Computed values

Crystal & Symmetry & Functional & Volume [Å³ per atom] \\
\hline
rhombohedral Hf$_{7}$Rh$_{6}$ & R-3m & DFT-PBEsol & 17.2 \\